Computed values

PtTi₂ (space group Fm3̄m) | DFT (PBEsol) | unit cell volume (Z = 4): 220.7 Å³ | volume per atom: 18.39 Å³
chalcopyrite AgAlS₂ | hybrid DFT (HSE06) | volume of the conventional unit cell: 342.4 Å³ | number of formula units Z: 4 | volume per atom: 21.40 Å³
Fe₃Co₃NiPd₂ (space group P31m) | DFT (PBEsol) | volume of the unit cell: 106.1 Å³ | number of formula units Z: 1 | volume per atom: 11.79 Å³
Ca₃Pd₂As₄ (space group C2/m) | DFT (r2SCAN) | volume of the conventional unit cell (18 atoms): 389.0 Å³ | volume per atom: 21.61 Å³
CaBiScTiO₆ (space group R3) | DFT (r2SCAN) | cell volume (hexagonal axes, Z = 3): 376.8 Å³ | volume per atom: 12.56 Å³
CaCu3Fe2Sb2O12 (space group Pn-3) | r2SCAN+U | cell volume: 422.8 Å³ | number of formula units Z: 2
Ru7IrNi2 (space group P3m1) | DFT (PBEsol) | volume of the unit cell (10 atoms): 129.2 Å³ | volume per atom: 12.92 Å³
Ba2LaTaO6 (space group R-3) | hybrid DFT (HSE06) | unit-cell volume (hexagonal axes): 483.1 Å³ | number of atoms in the cell: 30 | volume per atom: 16.10 Å³
Cu₁₂Sb₄S₁₃ tetrahedrite | DFT (PBEsol) | unit cell volume: 1054 Å³ | number of formula units Z: 2
MnCr₂Se₄ (space group C2/m) | DFT (r2SCAN) | unit cell volume: 286.9 Å³ | number of atoms in the cell: 14
Cu₄Al₃ (space group C2/m) | hybrid DFT (HSE06) | unit cell volume (14 atoms): 184.4 Å³ | volume per atom: 13.17 Å³
ScRuNiIn (space group F-43m) | TPSS | volume of the conventional unit cell (Z = 4): 252.0 Å³